DFT results

Formula	Space group	Functional	Result
monoclinic LiTcF5	C2/c	r²SCAN	maximum spin moment within an atomic sphere 1.67 μB; mean spin-splitting energy over the uppermost 1 eV of the occupied bands 0.024 eV; mean spin-splitting energy over the first 1 eV of the unoccupied bands 0.012 eV; energy difference E_non-AM − EAM between the most stable non-altermagnetic and altermagnetic orders 0.0 meV per magnetic atom
antiperovskite Mn3PtN	-	r²SCAN	maximum spin moment within an atomic sphere 3.39 μB
hexagonal MnCu6Zn	P-6m2	r²SCAN	maximum spin moment within an atomic sphere 3.94 μB
trigonal Ta2NbTe4Se2	P3m1	r2SCAN+rVV10	maximum spin moment within an atomic sphere 0.55 μB
monoclinic Ru2O5	C2/m	r²SCAN	maximum spin moment within an atomic sphere 1.05 μB
monoclinic Rb2TcI2Br4	C2/m	r2SCAN+rVV10	maximum spin moment within an atomic sphere 2.21 μB
tetragonal Zr3Co2Al5	P4/mbm	r²SCAN	maximum spin moment within an atomic sphere 0.25 μB; mean spin-splitting energy over the uppermost 1 eV of the occupied bands 0.023 eV; mean spin-splitting energy over the first 1 eV of the unoccupied bands 0.022 eV
orthorhombic CsTlPuO4	Imma	r2SCAN+U	maximum spin moment within an atomic sphere 1.90 μB; energy difference E_non-AM − EAM between the most stable non-altermagnetic and altermagnetic orders -35 meV per magnetic atom
monoclinic RbFe3P3O8F6	C2/c	r2SCAN+U	maximum spin moment within an atomic sphere 3.45 μB; mean spin-splitting energy over the uppermost 1 eV of the occupied bands 0.005 eV; mean spin-splitting energy over the first 1 eV of the unoccupied bands 0.010 eV; energy difference E_non-AM − EAM between the most stable non-altermagnetic and altermagnetic orders 0.1 meV per magnetic atom
Y4In3	R-3	r²SCAN	maximum spin moment within an atomic sphere 0.54 μB
tetragonal VNi4Ga3	P4/mmm	r²SCAN	maximum spin moment within an atomic sphere 1.23 μB
rhombohedral Ba4YMn3O12	R-3m	r2SCAN+U	maximum spin moment within an atomic sphere 2.54 μB